DFT results

* Ba6AgAu5 (Immm): r2SCAN meta-GGA imaginary dielectric function ε_2 (interband only) at 3 eV 2.8, imaginary dielectric function ε_2 (interband only) at 5 eV 5.1